crystal; symmetry; system; theory; result
monoclinic Ta3W6Mo2; C2/m; -; DFT-PBEsol; Θ_D (elastic) 358.8 K
cubic Cs2NaAlF6; Fm-3m; -2% biaxial strain in the (001) plane; DFT-r2SCAN; minimum optical phonon frequency ω_min at the Γ point (imaginary modes negative) 85.37 1/cm
double perovskite NaLa2IrO6; -; -; r²SCAN and HSE06; "wavenumber of the most intense infrared band 382 1/cm; I_IR of the strongest band 1117 km/mol; total infrared intensity 8429 km/mol; wavenumber of the highest-lying longitudinal polar phonon 693 1/cm"
cubic Ba3MgO; Pm-3m; -; OFR2; DOS within ~0.4 eV of E_F 0.928 states/eV per atom